DFT results

r2SCAN run on hexagonal Sn3Pd5Mn (P63/mcm, hexagonal) finished: size of the spin moment per manganese atom with spin-orbit interaction included = 4.04 Bohr magnetons, total spin mag. moment incl. SO coupling = 4.02 μB per formula unit
r2SCAN run on C36 Zn2Hf finished: size of the spin moment per hafnium atom with spin-orbit interaction included = 0.62 Bohr magnetons, total spin mag. moment incl. SO coupling = 1.08 μB per formula unit
r2SCAN+U run on trigonal ULi2Cs3Cl9 (P-3m1, trigonal) finished: size of the spin moment per uranium atom with spin-orbit interaction included = 1.77 Bohr magnetons, total spin mag. moment incl. SO coupling = 1.90 μB per formula unit
r2SCAN+rVV10 run on monoclinic AgCeI4 (P2/m, monoclinic) finished: size of the spin moment per cerium atom with spin-orbit interaction included = 1.00 Bohr magnetons, total spin mag. moment incl. SO coupling = 1.00 μB per formula unit